Calculated properties

compound	space group	theory	result
Ag1 Ba1	P63/mmc, #194	r²SCAN+rVV10	volume of the conventional unit cell (8 atoms) 327.2 Å³
Rh1 Ru3 Sn8	P422, #89	DFT-PBEsol	volume of the conventional unit cell (Z = 1) 231.2 Å³
Cd1 Hg1 S1 Se1	R3m, #160	AM05	volume of the conventional unit cell (hexagonal axes) 332.1 Å³; number of atoms in the cell 12
Ag1 Al4 Cu1	P4/mcc, #124	rev-vdW-DF2	volume of the conventional unit cell (Z = 2) 195.1 Å³; volume per atom 16.26 Å³
Cu1 Ir2 Pt1	Fm-3m, #225	DFT-PBEsol	volume of the conventional unit cell 222.2 Å³; number of atoms in the cell 16; volume per atom 13.89 Å³
MnFe3Pt2Pd2	Pmmm	DFT-PBEsol	volume of the conventional unit cell (8 atoms) 108.0 Å³
Li2 Mg2 O3	P-3m1, #164	DFT-HSE06	volume of the conventional unit cell 61.11 Å³; number of atoms in the cell 7
CuGa3P2Se2	Fmm2	DFT-r2SCAN	volume of the conventional unit cell 673.6 Å³; number of formula units Z 4
Bi1 S1 Sb3 Se2 Te3	Cm, #8	PET-OMAD-S+D3(BJ) (machine-learned potential)	volume of the conventional unit cell 546.8 Å³; number of atoms in the cell 20; volume per atom 27.34 Å³
Al1 Co1 Sc1	Cmcm, #63	DFT-r2SCAN	volume of the conventional unit cell 373.0 Å³; number of atoms in the cell 24
Pb4 S3 Te1	C2/m, #12	DFT-PBEsol	volume of the conventional unit cell (16 atoms) 439.3 Å³
NaGe2	P-3m1	WC	volume of the conventional unit cell (Z = 1) 71.27 Å³